When tetragonal Ba3Cr2S6 (I4/mmm) is calculated with optPBE-vdW, the unit cell volume is 560.2 Å³ and the number of atoms in the cell is 22.
When orthorhombic AlGaIrMn2PtRh2 (I212121) is calculated with SevenNet-0 (machine-learned potential), the unit cell volume (32 atoms) is 453.3 Å³.
We ran rigid-ion Morse (force field) on tetragonal ordered Zr0.75Ti0.25O2 (P-4m2) (remark: doubtful) and found that its unit cell volume is 129.5 Å³, its number of atoms in the cell is 12 and its volume per atom is 10.79 Å³.
We ran r²SCAN on orthorhombic Ir5Ru (Cmmm) and found that its unit cell volume (12 atoms) is 169.0 Å³.
When orthorhombic La2ScSn2 (Immm) is calculated with r²SCAN, the unit cell volume (10 atoms) is 307.7 Å³ and the volume per atom is 30.77 Å³.
We ran SevenNet-0 (machine-learned potential) on hexagonal GaIn3Mg12Zn2 (P-6) and found that its unit cell volume is 389.7 Å³ and its number of formula units Z is 1.
We ran MACE-MPA-0 (machine-learned potential) on GeSi13 (Cm) and found that its unit cell volume (28 atoms) is 577.4 Å³ and its volume per atom is 20.62 Å³.
When cubic H6PdRb2 (Fm-3m) is calculated with HSE, the unit cell volume is 631.6 Å³ and the number of atoms in the cell is 36.
When ThAgPO (P4/nmm) is calculated with r²SCAN, the unit cell volume is 139.6 Å³ and the number of formula units Z is 2.
When CuHfO3 (P21) is calculated with r²SCAN, the unit cell volume (Z = 4) is 233.2 Å³.
We ran r²SCAN on Cs2NaLi2Br5 (C2/m) and found that its unit cell volume (20 atoms) is 650.3 Å³ and its volume per atom is 32.51 Å³.
When tetragonal CuInNi2 (I4/mmm) is calculated with r²SCAN, the unit cell volume is 103.2 Å³, the number of atoms in the cell is 8 and the volume per atom is 12.90 Å³.